Simulation summary

Formula  Space group  Functional  Volume [Å³/atom]
chalcopyrite SnBeAs₂  I4̄2d  DFT (r2SCAN)  22.2